Calculated properties

Within DFT (r2SCAN), Mo2Nb3C (space group C2/m, No. 12) is found to have a density of 8.62 g/cm³, an energy above competing phases of 146 meV/atom, a cohesive energy of 6.57 eV/atom and a states at Fermi level of 0.51 per eV per atom. Bi2PtLa6 (space group P-62m, No. 189) was studied in r2SCAN+rVV10, where its density equals 8.27 g/cm³. In2S2Te (space group I41md) was studied in DFT (r2SCAN), where its density equals 4.343 g/cm³, its mean distance to the nearest neighbour equals 2.533 Å, its lattice constant a equals 7.625 Å, its lattice constant c equals 11.08 Å and its mean distance from the In site to its 4 nearest neighbours equals 2.576 Å. LiIr2Y2 (space group Immm, No. 71) was studied in DFT (r2SCAN), where its density equals 9.513 g/cm³, its mean distance to the nearest neighbour equals 2.722 Å, its lattice constant a equals 4.206 Å, its lattice constant b equals 5.829 Å, its lattice constant c equals 8.105 Å and its mean distance from the Li site to its 4 nearest neighbours equals 2.645 Å.